At the PBEsol+DMFT at 600 K with a fixed double counting level, Ti₉N (space group C2/m) (double counting: fixed, bands: pbesol, kelvin: 600) shows a relative DMFT spectral weight of the magnetic ions at the poorer gap edge (taken as 0 for no gap or a gap set by a wide band) of 0.00 % and an electronic heat capacity coefficient by DMFT of 26 mJ/(mol K²).
According to a learned potential, harmonic, at constant volume, without any electrons' part, on a structure that the potential relaxed and DFT didn't, Ni₃SrSb₃ (space group R3̄c) (element: Sr) has a harmonic heat capacity at 298 K by a learned potential of 167.3 J/(mol K).
According to PET-OMAD-S (machine-learned potential), 2H-metallic silver (Ag) has a wavenumber of the lowest-lying optical phonon at the Brillouin zone centre (negative if imaginary) of 75.72 cm-1, a directionally averaged linear coefficient of thermal expansion (CTE) at room temperature of 12.45 ppm/°C, an in-plane (⊥ c) coefficient of linear thermal expansion at room temperature of 42.14 ppm/°C, a linear thermal expansivity along c at room temperature of -46.94 ppm/°C, an average Grüneisen parameter at room temperature of 1.768 and a constant-pressure heat capacity (Cp) at room temperature of 24.77 J/(mol K). Experimentally, Ag (Fm-3m) has a linear thermal expansion coefficient of 19 10⁻⁶/K (at STP), a linear thermal expansion coefficient of 19.3 10⁻⁶/K (273 to 373 K), a linear thermal expansion coefficient of 19.7 10⁻⁶/K and a heat capacity of 25.5 J/(mol K) (293 K). Experimentally, Ag (close-packed, Fm-3m) has a Grüneisen parameter of 2.4.
According to PBEsol+DMFT, Zr5TiN (space group Cm) has a γ of 19.936 mJ/(mol K²).
At the r2SCAN meta-GGA level, Pd₆Sb₂Se (space group P6̄2m) shows a distance to the convex hull of 116 meV per atom, an E_coh per atom of 3.90 eV per atom, a DOS(E_F) of 0.65 per eV per atom, a band value of the electronic specific heat coefficient of 13.77 mJ/(mol K²), a theoretical density of 10.43 g/cm3 and a SOC-corrected formation energy of -0.314 eV per atom.
At the r2SCAN meta-GGA level, PdNi₃Zr₃As₄ (space group Pm) shows a distance to the convex hull of 40 meV per atom, an E_coh per atom of 5.11 eV per atom, a DOS(E_F) of 0.17 per eV per atom, a band value of the electronic specific heat coefficient of 4.4 mJ/(mol K²) and a theoretical density of 7.79 g/cm3.
According to PBEsol+DMFT, 312 MAX phase Ti₃C₂Ge (ε_biax = -1.6% in the (0001) plane) has a γ of 6.318 mJ/(mol K²). Experimentally, unstrained Ti3C2Ge (MAX phase, P63/mmc) has a Sommerfeld coefficient of 6.42 mJ/(mol K²) (low-temperature heat capacity).
According to r2SCAN meta-GGA, HoRh2Si2 (space group I4/mmm) has a distance to the convex hull of 0.0 meV per atom, a DOS(E_F) of 0.42 per eV per atom, a band value of the electronic specific heat coefficient of 5.00 mJ/(mol K²) and a theoretical density of 8.82 g/cm3.